Computed values

We ran r2SCAN+SOC on Heusler Ni2MnIn and found that its orbital moment per Ni atom (M ∥ a) is 0.034 Bohr magnetons and its orbital moment per Mn atom (M ∥ a) is 0.012 Bohr magnetons.

When InSbF6 in C2/m (+1.5% uniaxial strain along [100]) is calculated with PET-MAD-S 1.6 (machine-learned potential), the mean atomic volume is 17.6 Å³ per atom.

We ran DFT (PBEsol) on a film with its surfaces parallel to the (10-10) planes of Ti4Nb3Pt2 (around 8 Å in thickness, indices relative to the ordered structure's axes, outermost Pt exchanged for Au) and found that its mean nearest-neighbor separation is 2.647 Å, its thickness excluding van der Waals radii is 6.255 Å and its minimum distance d_min from a substitution site to any atom in the rest of the slab is 2.656 Å.

We ran r2SCAN+rVV10 on Sr2AuAs in Amm2 and found that its absorptive part of the interband relative permittivity at 0.5 eV is 11, its absorptive part of the interband relative permittivity at 0.75 eV is 8.2, its absorptive part of the interband relative permittivity at 1 eV is 5.0, its absorptive part of the interband relative permittivity at 1.25 eV is 5.5, its absorptive part of the interband relative permittivity at 1.5 eV is 5.7 and its absorptive part of the interband relative permittivity at 2 eV is 9.6.

When PdCu5Au2 in I4/mmm is calculated with DFT (r2SCAN), the Pd 4d projected DOS at the Fermi level (states/eV per Pd atom) is 0.20, the Cu 3d projected DOS at the Fermi level (states/eV per Cu atom) is 0.10 and the Au 5d projected DOS at the Fermi level (states/eV per Au atom) is 0.077.

When Y3ScGeBiSe2 in Pm is calculated with hybrid DFT (HSE06), the mean atomic volume is 25.3 Å³ per atom.

We ran r2SCAN+rVV10 shifted to the HSE06 gap on NaTlSr2Br6 in R3 and found that its long-wavelength index of refraction is 1.78, its high-frequency relative permittivity is 3.17, its RI at 589 nm is 1.82, its double refraction at long wavelengths is 0.021, its birefringence value (Δn) at λ = 589 nm is 0.023 and its Abbe number is 27.

When Ge at infinite dilution in TiAl3 in I4/mmm is calculated with DFT (r2SCAN) (remark: it replaces Al), the enthalpy of solution at saturation is -0.06 eV and the ΔV on adding the solute is -0.7 Å³ per solute atom.

We ran DFT (r2SCAN) on La2MgIr3Al4 in P-4m2 and found that its La 5d projected DOS at the Fermi level (states/eV per La atom) is 0.96, its La 4f projected DOS at the Fermi level (states/eV per La atom) is 0.11, its Ir 5d projected DOS at the Fermi level (states/eV per Ir atom) is 0.56 and its Al 3p projected DOS at the Fermi level (states/eV per Al atom) is 0.69.

We ran r2SCAN+rVV10 on a-Al0.63Si0.37O0.67N0.67 (remark: a learned potential made the glass) and found that its 300 K min. thermal conductivity (Cahill-Pohl) is 1.5 W/mK, its Cahill minimum lattice thermal conductivity κ_min at high temperature is 2.1 W/mK, its compressional wave velocity is 8.84 km/s and its S-wave velocity is 5.01 km/s.

When TaN(11-20) [P-62m] deposited on Cr(100) [Im-3m] is calculated with r2SCAN+rVV10, the shortest interatomic distance across the interface is 2.01 Å.

We ran r2SCAN+rVV10 on CsAg2TiCl8 in P-1 and found that its minimum Ti–Cl interatomic distance is 2.33 Å, its minimum Ag–Cl interatomic distance is 2.45 Å and its minimum Cs–Cl interatomic distance is 3.49 Å.

When Ti8In4CN3 in P-3m1 is calculated with DFT (r2SCAN), the formation energy per atom is -1.11 eV atom⁻¹.

When Zr3Rh2PtZn3 in P-62m is calculated with DFT (r2SCAN), the shear modulus G is 42.3 GPa, the Young's modulus E is 116 GPa, the Poisson's ratio is 0.38, the theoretical density is 9.47 g/cm³, the incompressibility K is 154 GPa and the universal elastic anisotropy index is 0.50.

We ran DFT (r2SCAN) on La3Cu4Ga2 in C2/m and found that its density of states at the Fermi level is 0.75 per eV per atom.

When mobile electrons in Ca3Ge2P4 in P21/c is calculated with HSE06+SOC, the Seebeck coefficient α for a doping density of 1e+18/cm³ at 300 K is -519 uV/K, the Seebeck coefficient α for a doping density of 1e+19/cm³ at 300 K is -322 uV/K, the Seebeck coefficient α for a doping density of 1e+20/cm³ at 300 K is -145 uV/K and the Seebeck coefficient α for a doping density of 1e+21/cm³ at 300 K is -37 uV/K.